Calculated properties

NaInGe2O6 pyroxene, T = 600 K
functional: r²SCAN
median mean free path Λ of thermal energy carriers: 9.5 nm
median heat-carrier speed: 2.8 km s⁻¹
median relaxation time of heat-carrying phonons: 3.1 ps

indium(III) selenide (In2Se3) [Imm2, orthorhombic], T = 300 K
functional: r²SCAN+rVV10
median mean free path Λ of thermal energy carriers: 17 nm
median heat-carrier speed: 1.4 km s⁻¹
median relaxation time of heat-carrying phonons: 14 ps

La2SiO4(CO3) [P-1, triclinic], T = 600 K
functional: r²SCAN
median mean free path Λ of thermal energy carriers: 4.5 nm
median heat-carrier speed: 2.5 km s⁻¹
median relaxation time of heat-carrying phonons: 1.7 ps

double perovskite lanthanum cobalt manganite [P2_1/c, monoclinic], T = 300 K
functional: r²SCAN+U
median mean free path Λ of thermal energy carriers: 39 nm
median heat-carrier speed: 3.0 km s⁻¹
median relaxation time of heat-carrying phonons: 12 ps

half-Heusler ZrCoSb, T = 600 K
functional: r²SCAN
median mean free path Λ of thermal energy carriers: 20 nm
median heat-carrier speed: 2.9 km s⁻¹
median relaxation time of heat-carrying phonons: 6.9 ps

platinum(II) sulfate (PtSO4) [P4_2/m, tetragonal], T = 600 K
functional: r²SCAN
median mean free path Λ of thermal energy carriers: 37 nm
median heat-carrier speed: 2.3 km s⁻¹
median relaxation time of heat-carrying phonons: 14 ps

NbV3O8 [Cm], at 300 K
functional: r²SCAN+U
median mean free path Λ of thermal energy carriers: 36 nm
median heat-carrier speed: 3.5 km s⁻¹
median relaxation time of heat-carrying phonons: 9.3 ps

Y2HfO5 [Pnma, orthorhombic], T = 300 K
functional: r²SCAN
median mean free path Λ of thermal energy carriers: 47 nm
median heat-carrier speed: 2.9 km s⁻¹
median relaxation time of heat-carrying phonons: 16 ps

MgGaAlS4 [I-4], at 300 K
functional: r²SCAN
median mean free path Λ of thermal energy carriers: 97 nm
median heat-carrier speed: 3.0 km s⁻¹
median relaxation time of heat-carrying phonons: 29 ps

MgAs2O6 [P-31m, trigonal], T = 600 K
functional: r²SCAN
median mean free path Λ of thermal energy carriers: 17 nm
median heat-carrier speed: 4.1 km s⁻¹
median relaxation time of heat-carrying phonons: 3.9 ps

Sc3AsTe3 [P6_3/m, hexagonal], T = 600 K
functional: r²SCAN+rVV10
median mean free path Λ of thermal energy carriers: 19 nm
median heat-carrier speed: 2.0 km s⁻¹
median relaxation time of heat-carrying phonons: 9.6 ps

C40 titanium disilicide [P6_222, hexagonal], T = 300 K
functional: r²SCAN
median mean free path Λ of thermal energy carriers: 41 nm
median heat-carrier speed: 4.2 km s⁻¹
median relaxation time of heat-carrying phonons: 10 ps